{"formula": "B2 Ga2 P5 Sb1", "sg": "R3m, No. 160", "case": "under an applied pressure of 1.5 GPa", "xc": "vdW-DF2", "near-Fermi-level density of states (DOS, window half-width ≈ 0.2 eV) [states/eV per atom]": 0.233}
{"formula": "Co5 Zr1", "sg": "F-43m, No. 216", "xc": "optB86b-vdW", "near-Fermi-level density of states (DOS, window half-width ≈ 0.2 eV) [states/eV per atom]": 1.342, "spin polarization P close to the Fermi level [%]": -73.32, "largest atomic spin magnetic moment [Bohr magnetons]": 1.651}